formula & space group & theory & result \\
\hline
Mo$_5$KO$_{13}$ & P2$_1$ & r²SCAN+U & rms displacement at 298 K (O, a) 0.086 Å; rms displacement at 298 K (O, b) 0.084 Å; rms displacement at 298 K (O, c) 0.086 Å \\
ThCr2Si2-type Ir$_2$YSi$_2$ & - & r2SCAN & rms displacement at 298 K (Y, c) 0.068 Å; rms displacement at 298 K (Y, perpendicular to c) 0.072 Å; rms displacement at 298 K (Ir, c) 0.064 Å; rms displacement at 298 K (Ir, perpendicular to c) 0.049 Å; rms displacement at 298 K (Si, c) 0.061 Å; rms displacement at 298 K (Si, perpendicular to c) 0.062 Å \\
olivine MnLiPO$_4$ & - & r²SCAN+U & rms displacement at 298 K (Li, a) 0.146 Å; rms displacement at 298 K (Li, b) 0.142 Å; rms displacement at 298 K (Li, c) 0.149 Å; rms displacement at 298 K (Mn, a) 0.079 Å; rms displacement at 298 K (Mn, b) 0.080 Å; rms displacement at 298 K (Mn, c) 0.087 Å \\
SnSO$_4$ & Pnma & r²SCAN+rVV10 & rms displacement at 298 K (O, a) 0.152 Å; rms displacement at 298 K (O, b) 0.141 Å; rms displacement at 298 K (O, c) 0.147 Å \\